Simulation summary

Within MACE-MPA-0 (machine-learned potential), TaVMoO$_{8}$ in Cm is found to have a unit cell volume of 305.7 Å³, a number of formula units Z of 2 and a volume per atom of 13.89 Å³.
Within rVV10, GeBi2Te4 in R3m is found to have a unit cell volume (hexagonal axes) of 717.0 Å³, a number of atoms in the cell of 21 and a volume per atom of 34.14 Å³.
Within AM05, C49 TiSi$_{2}$ in Cmcm is found to have a unit cell volume of 166.5 Å³, a number of atoms in the cell of 12 and a volume per atom of 13.87 Å³.
Within r²SCAN+rVV10, Mo is found to have a unit cell volume of 31.22 Å³, a number of atoms in the cell of 2 and a volume per atom of 15.61 Å³.
BaLaPt$_{4}$ in F$\bar{4}$3m was studied in MACE-MPA-0 (machine-learned potential), where its unit cell volume (24 atoms) equals 507.5 Å³.
Within WC, cerussite (PbCO$_{3}$) is found to have a unit cell volume of 266.3 Å³, a number of formula units Z of 4 and a volume per atom of 13.32 Å³.
Cs$_{3}$Mo$_{2}$N$_{5}$ in R$\bar{3}$c was studied in HSE06, where its unit cell volume (hexagonal axes) equals 4221 Å³ and its number of formula units Z equals 18.
MgSnSSe in C2/m was studied in GAM, where its unit cell volume equals 398.2 Å³ and its number of formula units Z equals 4.
Within HSEsol, BaPb$_{2}$F$_{6}$ in P$\bar{6}$2c is found to have a unit cell volume (Z = 2) of 284.0 Å³.
MoVC$_{2}$ in P$\bar{3}$m1 was studied in PBEsol, where its unit cell volume equals 38.85 Å³, its number of formula units Z equals 1 and its volume per atom equals 9.713 Å³.
Within WC, ScO$_{2}$ in Immm is found to have a unit cell volume (12 atoms) of 129.7 Å³.
zircon-type ZrSiO$_{4}$ was studied in RPBE, where its unit cell volume (Z = 4) equals 274.3 Å³.